Calculated properties

crystal  symmetry  system  functional  remark  result
rhombohedral Rb4La3PuO8  R-3m, no. 166  -  r²SCAN  -  V/N 19.4 Å³ per atom
monoclinic Nb2Cr2Mn2Ga3C3  C2/c, no. 15  -  r²SCAN  -  max. atomic moment 2.67 Bohr magnetons; Js 0.71 T; magnitude of the spin polarisation P at the Fermi energy 8 %; min(E_non-FM) − EFM 5 meV per magnetic atom
monoclinic Y3BiO3  C2/m, no. 12  mobile holes (h⁺)  r2SCAN + SOC  The undoped crystal's own electrons and holes change the coefficient by 10 μV/K or more up to 10¹⁹ per cm³ at 600 K and up to 10¹⁹ at 900 K, and the second set's often at heavier doping and lower temperature too. Those values hang on the gap, and on giving electrons and holes the same relaxation time. r2SCAN usually makes a gap too narrow. HSE06 gives these bands a gap of 0.70 eV  Seebeck coefficient at 900 K and a carrier concentration of 1e+18 cm⁻³ 284 μV/K; Seebeck coefficient at 900 K and a carrier concentration of 1e+19 cm⁻³ 296 μV/K; Seebeck coefficient at 900 K and a carrier concentration of 1e+20 cm⁻³ 248 μV/K; Seebeck coefficient at 900 K and a carrier concentration of 1e+21 cm⁻³ 76 μV/K
RbAsBrF3  P-1  -  r²SCAN  -  energy above hull (E_hull) 0.0 meV atom⁻¹; cohesive energy 3.48 eV/atom; crystallographic density Dx 3.74 g/cm3
ZnIn2GeN4  I-42m  -  r²SCAN  -  bulk modulus 158 GPa
triclinic C14H11Br2Cu2N5  P-1, no. 2  -  r2SCAN+rVV10  -  n(Cu 3d) per atom summed over filled states 9.8; VBM-referenced center of mass of the occupied Cu 3d partial DOS -1.22 eV; n(C 2p) per atom summed over filled states 2.4; VBM-referenced center of mass of the occupied C 2p partial DOS -6.51 eV; n(N 2p) per atom summed over filled states 3.4; VBM-referenced center of mass of the occupied N 2p partial DOS -5.88 eV
ZnVO3  P-1  (001) surface, 19.9 Å film  HSE  -  surface ionization potential 6.63 eV
triclinic Ti4Ta2Nb2Mo  P-1, no. 2  -  r²SCAN  -  E_form -0.01 eV/atom
orthorhombic Fe3Al2Si4  Cmcm, no. 63  -  PBEsol+DMFT at 600 K with a fixed double counting, paramagnetic  -  DMFT spectral gap in the paramagnetic state 0.0 eV; mass renormalisation factor within DMFT 1.26; linear specific-heat coefficient γ (DMFT, per f.u.) 8.4 mJ/(mol K²); largest single-axis instantaneous local moment from dynamical mean-field theory 1.62 Bohr magnetons; largest screened local moment along one axis from paramagnetic DMFT 0.13 Bohr magnetons
monoclinic Be2Ge2AsP3  C2, no. 5  -  r²SCAN  -  crystallographic density Dx 3.81 g/cm3; energy relative to competing phases 4 meV atom⁻¹; cohesive energy 3.86 eV/atom
cubic GaAs(110) grown on orthorhombic SrTa2O6(100)  -  -  r2SCAN+rVV10  -  ideal work of separation (W_sep) 0.935 J/m²; shortest interfacial contact distance 2.03 Å; dipole-induced potential shift at the interface 1.67 eV
rhombohedral Sn2TeSe  R-3m, no. 166  -  r2SCAN+rVV10  -  V/N 29.2 Å³ per atom